First-principles data

Compound & Symmetry & System & Theory & Result \\
\hline
La4P3Te & P63/mmc & - & r2SCAN+rVV10 & elastic constant (C11) 120 GPa; elastic constant (C12) 46.2 GPa; elastic constant (C13) 52.4 GPa; elastic constant (C33) 117 GPa; elastic constant (C44) 54.0 GPa \\
orthorhombic Y$_4$PtSe$_3$ & Cmmm, No. 65 & - & r2SCAN meta-GGA & plasma frequency 2.65 eV; rms Fermi velocity 3.63 ×10⁵ m/s; resistivity times mean free path 27.4 ×10⁻¹⁶ Ω m²; lowest plasma frequency 2.41 eV; highest plasma frequency 3.05 eV; resistivity times mean free path along best axis 21.2 ×10⁻¹⁶ Ω m² \\
akimotoite (MgSiO3) & R-3 & (10-11) surface & r2SCAN meta-GGA & surface energy 1.28 J/m2 \\
tetragonal Sr$_2$RhInN & P4/mmm, No. 123 & - & r2SCAN meta-GGA & elastic constant (C11) 98.3 GPa; elastic constant (C12) 12.1 GPa; elastic constant (C13) 45.8 GPa; elastic constant (C33) 247 GPa; elastic constant (C44) 36.4 GPa; elastic constant (C66) 2.1 GPa \\
(010)-oriented orthorhombic SrZrO$_3$ surface & Cmcm, No. 63 & O termination above Zr$_2$O$_2$, from the bulk band edges & r2SCAN meta-GGA & surface ionization energy 5.89 eV \\
triclinic Mn$_{13}$Ge$_2$ & P$\bar{1}$, No. 2 & - & r2SCAN+DMFT at 600 K with a fixed double counting, paramagnetic & paramagnet's gap by DMFT 0.0 eV; largest instantaneous local moment along one axis by DMFT 3.49 μB; paramagnet's largest lasting local moment along one axis by DMFT 3.25 μB \\
monoclinic ZnAl$_2$S$_4$ & Pm, No. 6 & - & r2SCAN meta-GGA & nearest neighbours (Al–S) 2.16 Å; nearest neighbours (Zn–S) 2.32 Å \\
orthorhombic Mg$_6$RhAg$_5$ & Immm, No. 71 & - & r2SCAN meta-GGA & states at the Fermi level per eV per atom of its element (Rh 4d) 0.54; states at the Fermi level per eV per atom of its element (Ag 4d) 0.029 \\